{"formula": "Bi₃ClMn₂O₆", "sg": "#13", "case": "(010) surface plane", "xc": "the study of adsorption in HSE06+D4 (starting from r2SCAN's structures)", "adsorption energy E_ads of CO calculated using HSE06 with the D4 dispersion correction [eV]": -0.17}